[r²SCAN+rVV10] non-crystalline hafnium titanium tantalum zirconium oxide (Hf0.53Ti0.19Ta0.18Zr0.1O2.09) (remark: a learned potential made the glass): ρ = 7.747 g/cm3, elastic modulus = 123.981 GPa, average cation CN = 6.197, average bond length = 2.058 Å, energy of formation = -3.502 eV/atom
[r²SCAN+rVV10] Tl3BSe3 (space group P21/m), no spin: mass density = 7.49 g/cm3, cohesive energy per atom = 3.43 eV/atom
[r²SCAN+rVV10] Ba3Sr2Ir (space group C2/c): mass density = 4.33 g/cm3
[r2SCAN] Sr14Sn3As12 (space group No. 146): mass density = 4.77 g/cm3, E_compound − E_competing phases = -22 meV/atom, cohesive energy per atom = 3.61 eV/atom
[r2SCAN] Pd13Cu19 (space group No. 225): mass density = 10.39 g/cm3, E_compound − E_competing phases = 5 meV/atom, cohesive energy per atom = 4.09 eV/atom, D(EF) = 0.27 per eV per atom
[r2SCAN] Cu7Au (space group No. 225): mass density = 10.85 g/cm3, E_compound − E_competing phases = 24 meV/atom, cohesive energy per atom = 3.82 eV/atom, D(EF) = 0.28 per eV per atom
[r2SCAN] ZrBeP2 (space group No. 122): mass density = 3.28 g/cm3, E_compound − E_competing phases = 435 meV/atom, cohesive energy per atom = 4.59 eV/atom
[r²SCAN+rVV10] non-crystalline Te-As (49 at.% As, balance Te) (remark: a learned potential made the glass): ρ = 5.36 g/cm3
[r2SCAN] Nb2WCr (space group P4/mmm): mass density = 11 g/cm3
[r2SCAN] Nb2TeSe2 (space group P21/m): mass density = 7.01 g/cm3, E_compound − E_competing phases = 11 meV/atom, cohesive energy per atom = 4.91 eV/atom, D(EF) = 0.48 per eV per atom
[r²SCAN+rVV10] Mg2HfN2 (space group No. 164): mass density = 6.35 g/cm3, E_compound − E_competing phases = 115 meV/atom, cohesive energy per atom = 5.26 eV/atom, D(EF) = 0.19 per eV per atom
[r2SCAN] Ba2Ti5O9 (space group P4/mmm): mass density = 5.56 g/cm3, E_compound − E_competing phases = 41 meV/atom, cohesive energy per atom = 6.46 eV/atom, D(EF) = 0.24 per eV per atom
[r²SCAN+rVV10] non-crystalline S-Sb-Se-Ge (23 at.% Sb, 20 at.% Se and 7 at.% Ge, balance S) (remark: a learned potential made the glass): ρ = 3.81 g/cm3
[r²SCAN+rVV10] amorphous Hf51Ta49 oxide (remark: a learned potential made the glass): ρ = 8.66 g/cm3
[r²SCAN+rVV10] non-crystalline Ge-Se-As-Te (31 at.% Se, 26 at.% As and 9 at.% Te, balance Ge) (remark: a learned potential made the glass): ρ = 4.841 g/cm3, elastic modulus = 28.286 GPa, average number of nearest neighbors per atom = 2.930, average bond length = 2.486 Å, energy of formation = -0.029 eV/atom
[r²SCAN+rVV10] Sn2SSe (space group Pmc21): mass density = 5.565 g/cm3, mean nearest-neighbour distance = 2.663 Å, unit-cell edge length a = 4.038 Å, b lattice parameter = 4.533 Å, lattice constant c = 11.36 Å, mean distance d_avg of the 3 nearest atoms from the Sn site = 2.706 Å